Computed values

## GeNb(PO4)3 (R3c)
r²SCAN results
mean Bader basin volume (Ge): 5.7 Å³
mean Bader basin volume (Nb): 8.8 Å³
mean Bader basin volume (P): 2.7 Å³
mean Bader basin volume (O): 15.9 Å³

## V2CuAl (P4/mmm)
r²SCAN results
resistivity times mean free path along worst axis: 18.1 ×10⁻¹⁶ Ω m²

## KTlLi3I5 (Cm)
r²SCAN results
volume: 34.8 Å³/atom

## PtZn2 (P-3m1)
HISS results
volume: 14.8 Å³/atom

## HfPo2 (P6_3mc)
r2SCAN+D4 results
volume: 34.2 Å³/atom

## V3AlC2 (P6_3/mmc), (10-10) surface plane, outermost layer 0.5 Al (out of VAl), subsurface V (out of VC), C (out of VC), VAl0.5 (out of VAl) and VC
r²SCAN results
tensile surface stress averaged over directions: 1.8 N/m

## CoIrZnGa (F-43m)
r²SCAN results
mean Bader basin volume (Co): 11.5 Å³
mean Bader basin volume (Ir): 19.3 Å³
mean Bader basin volume (Zn): 10.2 Å³
mean Bader basin volume (Ga): 10.9 Å³

## Os2TiAl (P4/mmm)
Meep, on r2SCAN results
wire grid's extinction ratio at 365 nm: 49.0 dB
wire grid's transmittance at 365 nm: 58 %

## Sr3Ac2UN6 (C2/m)
HSE06 results
computed band gap: 1.91 eV

## LiIrO2 (P-3m1)
r²SCAN results
density: 9.324 g/cm³
mean distance to the nearest neighbour: 2.131 Å
lattice constant a: 3.108 Å
lattice constant c: 4.920 Å
mean distance from the O site to its 6 nearest neighbours: 2.181 Å

## RaTi(BO3)2 (R-3m)
r²SCAN results
mean Bader charge (Ra): 1.72 e
mean Bader charge (Ti): 2.44 e
mean Bader charge (B): 2.41 e
mean Bader charge (O): -1.50 e

## cubic triberyllium dinitride
r²SCAN results
electrons per atom (filled shells, N 2p): 4.3
band centre from the valence band top (filled shells, N 2p): -3.19 eV